Simulation summary

With r2SCAN+DMFT at 600 K with a fixed double counting, paramagnetic, we obtain for rhombohedral Fe6ZrGe4 in R-3m, No. 166 a DMFT gap in the paramagnetic phase of 0.0 eV, an instantaneous on-site magnetic moment m_inst (DMFT) of 2.192 Bohr magnetons and a long-time μ_loc (DMFT) of 1.49 Bohr magnetons.
With r2SCAN+DMFT at 600 K with a fixed double counting, paramagnetic, we obtain for orthorhombic GaFeIr2 in Cmcm, No. 63 (double counting: fixed, kelvin: 600) a DMFT gap in the paramagnetic phase of 0.0 eV.
With PBEsol+DMFT at 600 K with a fixed double counting, paramagnetic, we obtain for hexagonal V3GeC2 in P6_3/mmc, No. 194 a DMFT gap in the paramagnetic phase of 0.0 eV, a DMFT mass renormalization of 1.24, a Sommerfeld coefficient γ per formula unit from DMFT of 14.8 mJ/(mol K²), a largest unscreened (instantaneous) local moment along one axis within DMFT of 1.80 Bohr magnetons and a maximum persistent local moment μ_loc (one Cartesian component, paramagnetic DMFT) of 0.24 Bohr magnetons.